r2SCAN+rVV10 run on amorphous Ge25Te75 (remark: a learned potential made the glass) finished: harmonic lattice specific heat CV at 100 K = 0.176 kJ/(kg K), harmonic lattice specific heat CV at 150 K = 0.197 kJ/(kg K), harmonic lattice specific heat CV at 200 K = 0.206 kJ/(kg K), harmonic lattice specific heat CV at 250 K = 0.210 kJ/(kg K), harmonic lattice specific heat CV at 300 K = 0.213 kJ/(kg K), harmonic lattice specific heat CV at 400 K = 0.216 kJ/(kg K)
r2SCAN+rVV10 run on amorphous Zr0.42Al0.23Hf0.18Si0.17Ox (remark: a learned potential made the glass) finished: harmonic lattice specific heat CV at 500 K = 0.557 kJ/(kg K), harmonic lattice specific heat CV at 600 K = 0.581 kJ/(kg K)
r2SCAN+rVV10 run on amorphous Te0.78Se0.14Ge0.08 (remark: a learned potential made the glass) finished: harmonic lattice specific heat CV at 500 K = 0.212 kJ/(kg K), harmonic lattice specific heat CV at 600 K = 0.213 kJ/(kg K)
r2SCAN+rVV10 run on amorphous Ta61Sr39 oxide (remark: a learned potential made the glass) finished: harmonic lattice specific heat CV at 500 K = 0.371 kJ/(kg K), harmonic lattice specific heat CV at 600 K = 0.383 kJ/(kg K)
r²SCAN run on amorphous Co0.67B0.12Fe0.11Y0.1 (remark: a learned potential made the glass) finished: harmonic lattice specific heat CV at 500 K = 0.428 kJ/(kg K), harmonic lattice specific heat CV at 600 K = 0.434 kJ/(kg K)
r2SCAN+rVV10 run on amorphous Te0.5Se0.25Ge0.2S0.05 (remark: a learned potential made the glass) finished: harmonic lattice specific heat CV at 100 K = 0.187 kJ/(kg K), harmonic lattice specific heat CV at 150 K = 0.214 kJ/(kg K), harmonic lattice specific heat CV at 200 K = 0.228 kJ/(kg K), harmonic lattice specific heat CV at 250 K = 0.235 kJ/(kg K), harmonic lattice specific heat CV at 300 K = 0.240 kJ/(kg K), harmonic lattice specific heat CV at 400 K = 0.244 kJ/(kg K)
r2SCAN+rVV10 run on amorphous Sn71Si29 oxide (remark: a learned potential made the glass) finished: harmonic lattice specific heat CV at 100 K = 0.174 kJ/(kg K), harmonic lattice specific heat CV at 150 K = 0.260 kJ/(kg K), harmonic lattice specific heat CV at 200 K = 0.329 kJ/(kg K), harmonic lattice specific heat CV at 250 K = 0.382 kJ/(kg K), harmonic lattice specific heat CV at 300 K = 0.424 kJ/(kg K), harmonic lattice specific heat CV at 400 K = 0.481 kJ/(kg K)
r2SCAN+rVV10 run on amorphous Hf84Al16 oxide (remark: a learned potential made the glass) finished: harmonic lattice specific heat CV at 500 K = 0.349 kJ/(kg K), harmonic lattice specific heat CV at 600 K = 0.362 kJ/(kg K)
r2SCAN+rVV10 run on amorphous niobium tantalum oxide (Ta/(Nb+Ta) = 0.17) (remark: a learned potential made the glass) finished: harmonic lattice specific heat CV at 500 K = 0.519 kJ/(kg K), harmonic lattice specific heat CV at 600 K = 0.538 kJ/(kg K)
r2SCAN+rVV10 run on amorphous silicon lanthanum zirconium oxynitride (Si0.51La0.3Zr0.19O1.023N0.551) (remark: a learned potential made the glass) finished: harmonic lattice specific heat CV at 500 K = 0.556 kJ/(kg K), harmonic lattice specific heat CV at 600 K = 0.582 kJ/(kg K)
r2SCAN+rVV10 run on amorphous C43H29N15Si13 at 1.940 g/cm³ (remark: a learned potential made the glass) finished: harmonic lattice specific heat CV at 500 K = 1.34 kJ/(kg K), harmonic lattice specific heat CV at 600 K = 1.49 kJ/(kg K)
r2SCAN+rVV10 run on amorphous Te0.3Ge0.28Se0.22Si0.2 (remark: a learned potential made the glass) finished: harmonic lattice specific heat CV at 500 K = 0.297 kJ/(kg K), harmonic lattice specific heat CV at 600 K = 0.300 kJ/(kg K)
r2SCAN+rVV10 run on amorphous silicon yttrium oxynitride (Si0.9Y0.1O0.818N0.755) (remark: a learned potential made the glass) finished: harmonic lattice specific heat CV at 100 K = 0.197 kJ/(kg K), harmonic lattice specific heat CV at 150 K = 0.335 kJ/(kg K), harmonic lattice specific heat CV at 200 K = 0.457 kJ/(kg K), harmonic lattice specific heat CV at 250 K = 0.562 kJ/(kg K), harmonic lattice specific heat CV at 300 K = 0.650 kJ/(kg K), harmonic lattice specific heat CV at 400 K = 0.783 kJ/(kg K)
r2SCAN+rVV10 run on amorphous hafnium aluminum zirconium oxynitride (Hf0.68Al0.2Zr0.12O1.2N0.467) (remark: a learned potential made the glass) finished: harmonic lattice specific heat CV at 500 K = 0.359 kJ/(kg K), harmonic lattice specific heat CV at 600 K = 0.372 kJ/(kg K)
r2SCAN+rVV10 run on amorphous Al41Si32Ba27 oxynitride with 19% N (remark: a learned potential made the glass) finished: harmonic lattice specific heat CV at 100 K = 0.206 kJ/(kg K), harmonic lattice specific heat CV at 150 K = 0.303 kJ/(kg K), harmonic lattice specific heat CV at 200 K = 0.385 kJ/(kg K), harmonic lattice specific heat CV at 250 K = 0.452 kJ/(kg K), harmonic lattice specific heat CV at 300 K = 0.506 kJ/(kg K), harmonic lattice specific heat CV at 400 K = 0.584 kJ/(kg K)
r2SCAN+rVV10 run on amorphous zirconium-oxygen (33.3 at.% Zr and 66.7 at.% O) (remark: a learned potential made the glass) finished: harmonic lattice specific heat CV at 100 K = 0.173 kJ/(kg K), harmonic lattice specific heat CV at 150 K = 0.277 kJ/(kg K), harmonic lattice specific heat CV at 200 K = 0.358 kJ/(kg K), harmonic lattice specific heat CV at 250 K = 0.418 kJ/(kg K), harmonic lattice specific heat CV at 300 K = 0.460 kJ/(kg K), harmonic lattice specific heat CV at 400 K = 0.514 kJ/(kg K)
r2SCAN+rVV10 run on amorphous Ti37Si33Nb30 oxide (remark: a learned potential made the glass) finished: harmonic lattice specific heat CV at 100 K = 0.232 kJ/(kg K), harmonic lattice specific heat CV at 150 K = 0.360 kJ/(kg K), harmonic lattice specific heat CV at 200 K = 0.461 kJ/(kg K), harmonic lattice specific heat CV at 250 K = 0.541 kJ/(kg K), harmonic lattice specific heat CV at 300 K = 0.604 kJ/(kg K), harmonic lattice specific heat CV at 400 K = 0.692 kJ/(kg K)
r2SCAN+rVV10 run on amorphous Se0.94As0.06 (remark: a learned potential made the glass) finished: harmonic lattice specific heat CV at 500 K = 0.311 kJ/(kg K), harmonic lattice specific heat CV at 600 K = 0.313 kJ/(kg K)
r2SCAN+rVV10 run on amorphous Si53Al47 oxynitride with 25% N (remark: a learned potential made the glass) finished: harmonic lattice specific heat CV at 500 K = 0.986 kJ/(kg K), harmonic lattice specific heat CV at 600 K = 1.05 kJ/(kg K)
r2SCAN+rVV10 run on amorphous Si60H19N11C10 at 2.290 g/cm³ (remark: a learned potential made the glass; the alloy has partly unmixed) finished: harmonic lattice specific heat CV at 500 K = 0.987 kJ/(kg K), harmonic lattice specific heat CV at 600 K = 1.04 kJ/(kg K)
r2SCAN+rVV10 run on amorphous zirconium silicon oxide (Si/(Zr+Si) = 0.17) (remark: a learned potential made the glass) finished: harmonic lattice specific heat CV at 500 K = 0.582 kJ/(kg K), harmonic lattice specific heat CV at 600 K = 0.604 kJ/(kg K)
r²SCAN run on amorphous Fe0.81B0.1P0.09 (remark: a learned potential made the glass) finished: harmonic lattice specific heat CV at 500 K = 0.482 kJ/(kg K), harmonic lattice specific heat CV at 600 K = 0.489 kJ/(kg K)
r2SCAN+rVV10 run on amorphous Hf0.57Nb0.23Ti0.2Ox (remark: a learned potential made the glass) finished: harmonic lattice specific heat CV at 500 K = 0.413 kJ/(kg K), harmonic lattice specific heat CV at 600 K = 0.427 kJ/(kg K)
r2SCAN+rVV10 run on amorphous Si55Ge19Nb15Ga11 oxide (remark: a learned potential made the glass) finished: harmonic lattice specific heat CV at 500 K = 0.743 kJ/(kg K), harmonic lattice specific heat CV at 600 K = 0.784 kJ/(kg K)
r2SCAN+rVV10 run on amorphous Se0.72Sb0.19As0.09 (remark: a learned potential made the glass) finished: harmonic lattice specific heat CV at 500 K = 0.283 kJ/(kg K), harmonic lattice specific heat CV at 600 K = 0.285 kJ/(kg K)
r2SCAN+rVV10 run on amorphous zinc tin oxide (Sn/(Zn+Sn) = 0.49) (remark: a learned potential made the glass) finished: harmonic lattice specific heat CV at 100 K = 0.186 kJ/(kg K), harmonic lattice specific heat CV at 150 K = 0.271 kJ/(kg K), harmonic lattice specific heat CV at 200 K = 0.336 kJ/(kg K), harmonic lattice specific heat CV at 250 K = 0.383 kJ/(kg K), harmonic lattice specific heat CV at 300 K = 0.418 kJ/(kg K), harmonic lattice specific heat CV at 400 K = 0.462 kJ/(kg K)
r2SCAN+rVV10 run on amorphous Ge10Se90 (remark: a learned potential made the glass) finished: harmonic lattice specific heat CV at 500 K = 0.312 kJ/(kg K), harmonic lattice specific heat CV at 600 K = 0.314 kJ/(kg K)
r2SCAN+rVV10 run on amorphous silicon zirconium oxynitride (Si0.75Zr0.25O0.687N0.875) (remark: a learned potential made the glass) finished: harmonic lattice specific heat CV at 500 K = 0.763 kJ/(kg K), harmonic lattice specific heat CV at 600 K = 0.811 kJ/(kg K)
r2SCAN+rVV10 run on amorphous hafnium aluminum silicon oxynitride (Hf0.54Al0.23Si0.23O0.754N0.754) (remark: a learned potential made the glass) finished: harmonic lattice specific heat CV at 100 K = 0.124 kJ/(kg K), harmonic lattice specific heat CV at 150 K = 0.189 kJ/(kg K), harmonic lattice specific heat CV at 200 K = 0.245 kJ/(kg K), harmonic lattice specific heat CV at 250 K = 0.290 kJ/(kg K), harmonic lattice specific heat CV at 300 K = 0.326 kJ/(kg K), harmonic lattice specific heat CV at 400 K = 0.375 kJ/(kg K)
r2SCAN+rVV10 run on amorphous Sn0.53Zn0.22Si0.15In0.1Ox (remark: a learned potential made the glass) finished: harmonic lattice specific heat CV at 100 K = 0.177 kJ/(kg K), harmonic lattice specific heat CV at 150 K = 0.261 kJ/(kg K), harmonic lattice specific heat CV at 200 K = 0.328 kJ/(kg K), harmonic lattice specific heat CV at 250 K = 0.378 kJ/(kg K), harmonic lattice specific heat CV at 300 K = 0.416 kJ/(kg K), harmonic lattice specific heat CV at 400 K = 0.466 kJ/(kg K)
r2SCAN+rVV10 run on amorphous C67B28Si5 at 2.778 g/cm³ (remark: a learned potential made the glass) finished: harmonic lattice specific heat CV at 500 K = 1.32 kJ/(kg K), harmonic lattice specific heat CV at 600 K = 1.48 kJ/(kg K)
r²SCAN run on amorphous Co0.55B0.23Cr0.22 (remark: a learned potential made the glass) finished: harmonic lattice specific heat CV at 100 K = 0.225 kJ/(kg K), harmonic lattice specific heat CV at 150 K = 0.327 kJ/(kg K), harmonic lattice specific heat CV at 200 K = 0.390 kJ/(kg K), harmonic lattice specific heat CV at 250 K = 0.430 kJ/(kg K), harmonic lattice specific heat CV at 300 K = 0.457 kJ/(kg K), harmonic lattice specific heat CV at 400 K = 0.488 kJ/(kg K)